Simulation summary

r2SCAN with independent particles and G0W0's gap, where absorption reaches 1 per μm gives wurtzite GaN (on the r2SCAN structure) a theoretical Eg,opt of 3.52 eV. In experiments on GaN (P63mc), the band gap is 3.39 eV (2H, 300 K). r2SCAN with independent particles and HSE06's gap, where absorption reaches 1 per μm gives K1 O6 Te2 Y1 in Pnma (on the r2SCAN structure) a theoretical Eg,opt of 4.61 eV.